DFT results

Compound, Space group, System, Method, Remark, Theoretical Eg [eV]
Sc₃Pd₂Ni, "P4/mmm, No. 123", -3% [110] uniaxial strain, r2SCAN, -, 0.00
AgCoRhF₆, "P312, No. 149", -, HSE06, -, 3.75
CuTaSe₃, "Pnma, No. 62", -, HSE06, -, 0.76
Ba₃Y₂WO₉, "P-3m1, No. 164", -, HSE06, -, 3.88
V₂WO₈, "P-3m1, No. 164", -, DD-RSH-CAM with spin-orbit coupling, -, 3.97
TiNbMoP3, R3, -, PBEsol, -, 0.00
PrPdHg, "P-62m, No. 189", -, r2SCAN, 4f levels left out, 0.00
calcium carbonate, "C2/c, No. 15", -, an optimally tuned hybrid, -, 9.58